Calculated properties

[r²SCAN] BaHf3P4 (R-3m): cell volume (hexagonal axes) = 499.9 Å³, number of atoms in the cell = 24
[BLYP+D3] chalcopyrite ZnSnSb₂: volume of the unit cell = 529.2 Å³, number of atoms in the cell = 16
[r²SCAN] Ti3TaIn2 (P4/mmm): volume of the unit cell = 111.5 Å³, number of formula units Z = 1
[LDA] B2 RhAl: volume of the conventional unit cell (2 atoms) = 25.68 Å³, volume per atom = 12.84 Å³
[MACE-MPA-0 (machine-learned potential)] HgInAs (C2/m, monoclinic) (remark: doubtful): unit-cell volume (Z = 4) = 309.1 Å³
[MACE-MPA-0 (machine-learned potential)] CsRb₃Cl₄ (Im-3m, cubic): unit-cell volume = 534.4 Å³, number of formula units Z = 2
[r²SCAN] RuZn₇ (Fm-3m, cubic): conventional cell volume = 440.3 Å³, number of formula units Z = 4
[PBE] TiCo (Pm-3m, cubic) (remark: not the ground state): unit-cell volume = 26.47 Å³, number of formula units Z = 1
[PET-OMAD-S (machine-learned potential)] Pb4Cd2TeSSe4 (C2): cell volume = 641.3 Å³, number of atoms in the cell = 24
[PBEsol] BeZn₂S₂Se (P3m1, trigonal): volume of the unit cell (6 atoms) = 111.4 Å³, volume per atom = 18.57 Å³
[r²SCAN] ZrTiPd₂Cu₂Al₂ (P-4m2, tetragonal): unit cell volume = 120.4 Å³, number of atoms in the cell = 8
[WC] TiMoN2 (P-6m2): volume of the conventional unit cell = 45.18 Å³, number of formula units Z = 1, volume per atom = 11.29 Å³
[r²SCAN] B1 ZnO: volume of the unit cell = 77.68 Å³, number of formula units Z = 4
[r²SCAN] CuAlTe2 (I-42d): unit cell volume = 439.2 Å³, number of atoms in the cell = 16
[r²SCAN] Sc3Zr4Al (Immm): volume of the unit cell = 365.9 Å³, number of atoms in the cell = 16
[LDA] ZrTaAl (Imma): unit cell volume = 220.6 Å³, number of formula units Z = 4, volume per atom = 18.38 Å³
[r²SCAN] Na₂W₂O₇ (Cmc2₁, orthorhombic): unit cell volume (44 atoms) = 552.6 Å³
[PBEsol] Ti₂FeRuB₂ (Pmn2₁, orthorhombic): unit cell volume = 129.7 Å³, number of formula units Z = 2
[r²SCAN] YSc₂InC (P4/mmm, tetragonal): unit-cell volume (Z = 1) = 102.3 Å³, volume per atom = 20.46 Å³
[PBEsol] Ni₂CuAl (P4/mmm, tetragonal): cell volume (Z = 1) = 44.58 Å³, volume per atom = 11.14 Å³
[rev-vdW-DF2] CdSnGe₂O₄ (Cm, monoclinic): conventional cell volume (Z = 2) = 234.7 Å³
[SevenNet-l3i5 (machine-learned potential)] In₂GaAl₃Sb₃As₃ (Cm, monoclinic): unit cell volume = 683.5 Å³, number of atoms in the cell = 24, volume per atom = 28.48 Å³
[r2SCAN+U+rVV10] Cs3Mn2Cl9 (P1): unit cell volume (Z = 1) = 398.6 Å³
[PET-MAD-S 1.6 (machine-learned potential)] LaTlInYSe₄ (P2/m, monoclinic): unit-cell volume (8 atoms) = 243.8 Å³, volume per atom = 30.48 Å³